First-principles data

r²SCAN run on CeCoOs (Imma) finished: magnitude of the Ce spin magnetic moment with spin-orbit coupling = 0.55 Bohr magnetons, magnitude of the Co spin magnetic moment with spin-orbit coupling = 1.48 Bohr magnetons, magnitude of the Os spin magnetic moment with spin-orbit coupling = 0.19 Bohr magnetons, net spin moment μ_S from a spin-orbit calculation = 0.80 μB per formula unit
r²SCAN run on V3Te4 (C2/m, monoclinic) finished: magnitude of the V spin magnetic moment with spin-orbit coupling = 2.27 Bohr magnetons, magnitude of the Te spin magnetic moment with spin-orbit coupling = 0.14 Bohr magnetons, net spin moment μ_S from a spin-orbit calculation = 7.06 μB per formula unit
r2SCAN+rVV10 run on Tl3AgU2Te6 (C2/m, monoclinic) finished: magnitude of the U spin magnetic moment with spin-orbit coupling = 2.06 Bohr magnetons, net spin moment μ_S from a spin-orbit calculation = 3.85 μB per formula unit
r²SCAN run on BaIrO3 (Cmcm, orthorhombic) finished: magnitude of the Ir spin magnetic moment with spin-orbit coupling = 0.00 Bohr magnetons, magnitude of the O spin magnetic moment with spin-orbit coupling = 0.00 Bohr magnetons
r²SCAN run on Fe2Pd7Pt2 (P-1, triclinic) finished: magnitude of the Fe spin magnetic moment with spin-orbit coupling = 3.52 Bohr magnetons, magnitude of the Pd spin magnetic moment with spin-orbit coupling = 0.30 Bohr magnetons, magnitude of the Pt spin magnetic moment with spin-orbit coupling = 0.40 Bohr magnetons, net spin moment μ_S from a spin-orbit calculation = 9.63 μB per formula unit
r²SCAN run on ScCrPt6 (P4/mmm, tetragonal) finished: magnitude of the Cr spin magnetic moment with spin-orbit coupling = 3.24 Bohr magnetons
r2SCAN+rVV10 run on Rb4Y3PuSe8 (R-3m, rhombohedral) finished: magnitude of the Pu spin magnetic moment with spin-orbit coupling = 4.64 Bohr magnetons, net spin moment μ_S from a spin-orbit calculation = 4.85 μB per formula unit
r2SCAN+U run on Cs4NpF10 (I4/m, tetragonal) finished: magnitude of the Np spin magnetic moment with spin-orbit coupling = 0.89 Bohr magnetons, net spin moment μ_S from a spin-orbit calculation = 0.90 μB per formula unit
r2SCAN+U+rVV10 run on Tl5FeCl8 (F-43m, cubic) finished: magnitude of the Fe spin magnetic moment with spin-orbit coupling = 3.88 Bohr magnetons
r2SCAN+U run on Rb4PuO5 (I4/m, tetragonal) finished: magnitude of the Pu spin magnetic moment with spin-orbit coupling = 1.87 Bohr magnetons
r²SCAN run on La21Co8Sn7C12 (Fm-3m, cubic) finished: magnitude of the Co spin magnetic moment with spin-orbit coupling = 0.33 Bohr magnetons, net spin moment μ_S from a spin-orbit calculation = 3.54 μB per formula unit
r²SCAN run on ZnRhPuO6 (P-31c, trigonal) finished: magnitude of the Pu spin magnetic moment with spin-orbit coupling = 1.18 Bohr magnetons
r²SCAN run on NbCo2Ir (P4/mmm, tetragonal) finished: magnitude of the Nb spin magnetic moment with spin-orbit coupling = 0.29 Bohr magnetons, magnitude of the Co spin magnetic moment with spin-orbit coupling = 1.07 Bohr magnetons, net spin moment μ_S from a spin-orbit calculation = 1.61 μB per formula unit
r2SCAN+U+rVV10 run on CrI2Cl (C2/m, monoclinic) finished: magnitude of the Cr spin magnetic moment with spin-orbit coupling = 2.93 Bohr magnetons, net spin moment μ_S from a spin-orbit calculation = 3.01 μB per formula unit
r2SCAN+rVV10 run on Y4SnBi2 (I-42d, tetragonal) finished: magnitude of the Y spin magnetic moment with spin-orbit coupling = 0.25 Bohr magnetons, net spin moment μ_S from a spin-orbit calculation = 2.05 μB per formula unit
r2SCAN+U run on Ba2LuNpO6 (Fm-3m, cubic) finished: magnitude of the Np spin magnetic moment with spin-orbit coupling = 1.70 Bohr magnetons
r2SCAN+rVV10 run on K3LiPa2S6 (C2/m) finished: magnitude of the Pa spin magnetic moment with spin-orbit coupling = 0.84 Bohr magnetons
r²SCAN run on LiBa3IrO6 (C2/c, monoclinic) finished: magnitude of the Ir spin magnetic moment with spin-orbit coupling = 0.73 Bohr magnetons
r²SCAN run on TiTaFe2 (P4/mmm) finished: magnitude of the Ti spin magnetic moment with spin-orbit coupling = 0.68 Bohr magnetons, magnitude of the Ta spin magnetic moment with spin-orbit coupling = 0.38 Bohr magnetons, magnitude of the Fe spin magnetic moment with spin-orbit coupling = 1.44 Bohr magnetons, net spin moment μ_S from a spin-orbit calculation = 1.08 μB per formula unit
r²SCAN run on Gd2Au2Sn (P4/mbm, tetragonal) finished: magnitude of the Gd spin magnetic moment with spin-orbit coupling = 7.06 Bohr magnetons
r²SCAN run on ScCoSb (F-43m, cubic) finished: magnitude of the Co spin magnetic moment with spin-orbit coupling = 0.95 Bohr magnetons
r²SCAN run on TiNiPd2Pt2 (Pmc21, orthorhombic) finished: magnitude of the Ni spin magnetic moment with spin-orbit coupling = 0.39 Bohr magnetons, net spin moment μ_S from a spin-orbit calculation = 0.42 μB per formula unit
r2SCAN+rVV10 run on K2NpS3 (C2/m) finished: magnitude of the Np spin magnetic moment with spin-orbit coupling = 2.79 Bohr magnetons
r²SCAN run on Li4AgPu3S8 (R-3m) finished: magnitude of the Pu spin magnetic moment with spin-orbit coupling = 4.08 Bohr magnetons, net spin moment μ_S from a spin-orbit calculation = 12.53 μB per formula unit